First-principles data

At the r2SCAN meta-GGA level, Sr3WO6 in R-3 shows a Sr-projected mean phonon frequency of 151 1/cm, a W-projected mean phonon frequency of 185 1/cm and an O-projected mean phonon frequency of 410 1/cm.
According to HSE06 hybrid DFT, Sr2Y4Au4ZnAgIn6 in Imm2 has a formation enthalpy of -0.67 eV atom⁻¹.
At the r2SCAN+U shifted to the HSE06 gap level, KMnClF2 in P4/mmm shows a long-wavelength index of refraction of 1.57, an optical permittivity ε_opt of 2.48, a n(589 nm) of 1.59, a birefringence in the long-wavelength limit of 0.069, a refractive-index anisotropy at 589 nm of 0.075 and an Abbe no. of 55.
At the PET-OMat-S (machine-learned potential) level, MnGa2S2Se2 in P1 shows a bulk modulus of 36 GPa.